DFT results

G0W0@r2SCAN, with spin-orbit coupling where it matters, at 300 K gives SrNb6O16 [Cm] a density-of-states mass of the electrons by G0W0 of 1.55 mₑ.